When a BaSe (100)/AuBr (001) stack is calculated with r2SCAN+rVV10, the work per unit area to separate the interface into two free surfaces is 0.260 J/m^2, the shortest distance across the interface is 3.35 angstrom and the interface dipole barrier is -0.306 eV.

When tetragonal TlInSe2 (I4/mcm) (temperature: 600, bands: hse06, carriers: electrons, doping: 19) is calculated with perturbation theory (r2SCAN), the AMSET input high-frequency relative permittivity is 8.4.

When LaMg3Rh8 (R3m) is calculated with r²SCAN, the smallest rhodium–rhodium separation d_min is 2.57 angstrom, the Mg–Rh nearest-neighbor distance is 2.90 angstrom and the La–Rh nearest-neighbor distance is 3.05 angstrom.

When Ge5Se6 (C2/m, No. 12) is calculated with AM05 (remark: doubtful: it includes the strain energy of another functional's geometry), the formation enthalpy is -0.2 eV/atom.

We ran r²SCAN on the (10-10) surface plane of NiAs-type SnCu (Sn-terminated, with 2 Cu beneath) and found that its displacement of surface tin atoms away from the middle of the slab is -0.16 angstrom.

We ran r2SCAN+rVV10 with HSE06 band edges on S on Se's site in monoclinic InSe (C2/m) (in the growth that favours it most) and found that its formation energy for E_F in the middle of the band gap is 0.09 eV.

We ran a model fitted to full electron-phonon transport (PBEsol, on bands fitted to HSE06's, with spin-orbit coupling) on ZnCdSe2 (P-4m2, No. 115) and found that its highest direction-averaged hole power factor (PF), modeled by a fit to full matrix elements is 7.0 μW/(cm K²).

We ran r²SCAN on Ga3Ni12V (P4/mmm, No. 123) and found that its formation enthalpy is -0.3 eV/atom.

We ran r²SCAN on Rh4HfMgSc2 (R-3m, No. 166) and found that its Re ε_r at 633 nm wavelength is -5.0 and its imaginary part of the dielectric function at 633 nm is 12.

When Ag2UW2O10 (Pnma) is calculated with r²SCAN, the m*_DOS (electrons) is 13 m_0, the effective density of states at the conduction band edge at room temperature is 1.1e+21 cm^-3, the energy offset of the second conduction band from the first is 0.00 eV, the hole eff. mass is 3.2 m_0, the valence band DOS mass is 5.2 m_0 and the effective density of states in the valence band at room temperature is 3e+20 cm^-3.

When Bi3CoMn2S6 (C2/m, No. 12) is calculated with HSE (remark: doubtful), the volume per atom is 22 Å^3/atom.

We ran r2SCAN+SOC on In2Ba (Imma, No. 74) (remark: The undoped crystal's own electrons and holes change the coefficient by 10 μV/K or more up to 10²¹ per cm³ at 300 K, up to 10²¹ at 600 K and up to 10²¹ at 900 K, and the second set's often at heavier doping and lower temperature too. Those values hang on the overlap, and on giving electrons and holes the same relaxation time. r2SCAN can close a real gap. HSE06 gives these bands no gap) and found that its intrinsic electrical conductivity in the c direction divided by the relaxation time at room temperature is 79 ×10¹⁸ per Ω m s, its intrinsic electrical conductivity in the c direction divided by the relaxation time at 600 K is 78 ×10¹⁸ per Ω m s and its intrinsic electrical conductivity in the c direction divided by the relaxation time at 900 K is 79 ×10¹⁸ per Ω m s.

We ran r²SCAN on CaCuSe2O6 (C2/c, No. 15) and found that its Pugh's ratio B/G is 2.12, its P-wave velocity V_P is 4.72 km s⁻¹, its v_t is 2.54 km s⁻¹, its mean acoustic wave velocity is 2.84 km s⁻¹, its Debye temp. is 349 K and its glass limit of κ_lat is 0.93 W/m·K.

When hole carriers in ZrP2O6F2 (P-3m1, No. 164) is calculated with HSE06+SOC, the Seebeck coefficient (1e+18 cm⁻³ doping, 900 K) is 749 μV/K, the Seebeck coefficient (1e+19 cm⁻³ doping, 900 K) is 550 μV/K, the Seebeck coefficient (1e+20 cm⁻³ doping, 900 K) is 352 μV/K and the Seebeck coefficient (1e+21 cm⁻³ doping, 900 K) is 157 μV/K.

We ran r2SCAN+U shifted to the HSE06 gap on Mn2O5P (P-1, No. 2) and found that its n(0) is 1.99, its electronic dielectric constant is 3.97, its refractive index n (λ = 589 nm) is 2.36, its Δn (long-wavelength limit) is 0.505, its Δn at 589 nm is 1.252 and its threshold energy for direct absorption of 1 per micrometer is 2.39 eV.

When the (011) surface of Sr2GaN (Cmcm) is calculated with r²SCAN, the electron work function is 2.2 eV.